Task: estimate the GGA-PBEsol result for orthorhombic Cu<sub>3</sub>Pd<sub>3</sub>Sn<sub>2</sub> (Pmm2).
Answer: unit cell volume (Z = 1) 118.7 Å³

Task: estimate the HSE06 result for rhombohedral Ca<sub>4</sub>Se<sub>3</sub> (R-3m).
Answer: unit-cell volume (hexagonal axes) 610.8 Å³, number of atoms in the cell 21 and volume per atom 29.08 Å³

Q: What does r²SCAN give for monoclinic BaO<sub>15</sub>Pb<sub>4</sub>Zr<sub>5</sub> (Cm)?
A: The unit cell volume (50 atoms) is 738.5 Å³ and the volume per atom is 14.77 Å³.

Q: What does r²SCAN give for PrNdF6 (C2)?
A: The cell volume (48 atoms) is 624.0 Å³ and the volume per atom is 13.00 Å³.

Task: estimate the GGA-PBEsol result for trigonal Ga<sub>2</sub>Ge<sub>2</sub>Sr (P-3m1).
Answer: unit-cell volume 113.6 Å³ and number of formula units Z 1

Q: What does HSE06 give for CoNiAl2 (P4/mmm)?
A: The unit-cell volume (Z = 1) is 47.57 Å³.

Q: What does optB88-vdW give for tetragonal ordered W<sub>0.5</sub>Mo<sub>0.5</sub>Se<sub>3</sub> (P4/mmm)?
A: The volume of the conventional unit cell (8 atoms) is 244.2 Å³.

Task: estimate the r²SCAN result for tetragonal Au<sub>5</sub>Ir<sub>3</sub> (P4/mmm).
Answer: conventional cell volume (Z = 1) 130.0 Å³ and volume per atom 16.25 Å³

Q: What does HSE06 give for WRh3 (P63/mmc)?
A: The unit cell volume (8 atoms) is 110.6 Å³.

Q: What does PBE+D3(BJ) give for monoclinic S<sub>2</sub>Se<sub>2</sub>SnTi (P2/m)?
A: The unit cell volume is 131.6 Å³ and the number of atoms in the cell is 6.

Q: What does r²SCAN give for cubic AlFeMnTi (F-43m)?
A: The unit cell volume (16 atoms) is 220.0 Å³.

Q: What does SCAN give for triclinic Bi<sub>8</sub>O<sub>24</sub>Sr<sub>7</sub> (P1)?
A: The unit-cell volume is 605.3 Å³, the number of atoms in the cell is 39 and the volume per atom is 15.52 Å³.